[PBEsol+DMFT] SnVS4 [P2/c]: electronic heat capacity coefficient γ = 23.598 mJ/(mol K²)
[PBEsol+DMFT] AgCuNi12Zn2 [Cmmm], -0.75% biaxial strain in the (001) plane: electronic heat capacity coefficient γ = 176.5 mJ/(mol K²)